When monoclinic La$_2$Pt$_6$Sn (C2/m) is calculated with r²SCAN, the formation energy from the elements is -0.96 eV/atom.
We ran HSE06 on the O$_\text{F}$ defect in rhombohedral CdPdF$_6$ (R$\bar{3}$) and found that its (+/0) donor level above the valence band is 0.60 eV, its (+/0) donor level below the conduction band is 3.48 eV, its (0/−) acceptor level above the valence band is 3.51 eV and its (0/−) acceptor level below the conduction band is 0.57 eV.
We ran BEEF-vdW on orthorhombic CsErZnTe$_3$ (Cmcm) (remark: 4f levels left out) and found that its calculated E$_g$ is 1.46 eV. In experiments on it, the band gap is 2.12 eV (orthorhombic, approximate).
We ran r2SCAN+rVV10 on triclinic C$_{13}$H$_8$ClF$_2$NO (P$\bar{1}$) and found that its DOS effective mass m$_d$* of the conduction band is 8.8 m₀, its N$_C$ (300 K) is 6.6e+20 cm⁻³, its gap to the next-higher conduction band is 0.08 eV, its hole eff. mass is 3.5 m₀, its m$_h$* (DOS) is 3.5 m₀ and its VB effective density of states at 300 K is 1.7e+20 cm⁻³.
We ran r²SCAN on La2Mg4CoCu (Amm2) and found that its 5d orbital population per La atom (occupied states) is 2.9, its band center ε_5d − E$_F$ of occupied La states is -1.65 eV, its 4f orbital population per La atom (occupied states) is 0.2, its band center ε_4f − E$_F$ of occupied La states is -1.20 eV, its 3d orbital population per Co atom (occupied states) is 8.1 and its band center ε_3d − E$_F$ of occupied Co states is -1.51 eV.
We ran PBEsol on Ag2Al2SSe3 (C2) and found that its lowest zone-center optical phonon frequency (negative if imaginary) is 23.48 cm⁻¹.
When triclinic C$_8$H$_{11}$N$_5$ (P$\bar{1}$) is calculated with r2SCAN + spin-orbit coupling, the magnitude of the valence-band spin splitting is 0.00 meV, the valence-band spin-splitting strength α$_v$ is 0.00 eV Å, the magnitude of the conduction-band spin splitting is 0.00 meV and the spin-splitting strength α in the conduction band is 0.00 eV Å.
We ran r²SCAN on orthorhombic Y$_2$CuSn$_3$ (Fmmm) and found that its ε″ (interband, 3 eV) is 15 and its ε″ (interband, 5 eV) is 7.7.